rock-salt SnAs (Fm-3m) by GGA-PBE -> unit cell volume (8 atoms) 195.5 Å³, volume per atom 24.43 Å³
Sr₂CdO₂Br₂ (C2/m, #12) by r²SCAN -> unit cell volume 325.3 Å³, number of formula units Z 2
MgPb₂Se₂Te (Imm2, #44) by PW91 -> unit cell volume 352.7 Å³, number of formula units Z 2
Zr₃Pd₂PtZn₃In₃ (Imm2, #44) by PET-OMAD-S (machine-learned potential) -> unit cell volume (24 atoms) 419.2 Å³, volume per atom 17.47 Å³